Calculated properties

wakefieldite (CeVO4)
functional: rev-vdW-DF2
aggregate shear modulus: 41.3 GPa
aggregate Young's modulus: 111 GPa
isotropic Poisson ratio ν: 0.339
single-crystal elastic constant C11: 207 GPa
single-crystal elastic constant C12: 32.2 GPa
single-crystal elastic constant C13: 73.1 GPa

Ba4ZnSn (C2/c)
functional: r2SCAN
volume magnetization μ0M: 0.041 T
spin polarization at the Fermi level: -38 %